Calculated properties

| compound | symmetry | case | functional | result |
|---|---|---|---|---|
| tetragonal Ti2Al2WRu3 | P4mm, No. 99 | - | HSE | c33 343.8 GPa; c44 109.8 GPa; Poisson's ratio ν_H in the Hill approximation 0.285; longitudinal sound velocity v_l (polycrystalline) 6.342 km s⁻¹; S-wave velocity of the polycrystalline material 3.479 km s⁻¹; Debye temperature from elastic wave velocities 476.6 K |
| MoSeTe | P63mc | sheet, 1 layer | GW (G0W0@HSE06) | calculated direct band gap 2.196 eV |